First-principles data

Sn5Si2C (P3m1) | LDA | formation energy per atom: 0.42 eV atom⁻¹
RbY3Hf2O9 (P21/m) | r²SCAN+rVV10 | formation energy per atom: -3.65 eV atom⁻¹
CaAgSe2 (P1) | r²SCAN | formation energy per atom: -1.18 eV atom⁻¹
CoAuO2 (P63/mmc) | r²SCAN | formation energy per atom: -0.93 eV atom⁻¹